## SrxCa1−xTa2O6 (x = 0.5) (space group Pnma, No. 62), random substitutional alloy
DFT (r2SCAN) results
enthalpy of mixing: 4.8 meV per atom
enthalpic interaction parameter: 0.173 eV per shared site
ρ: 7.52 g/cm3
excess volume relative to Vegard's law: 0.1 %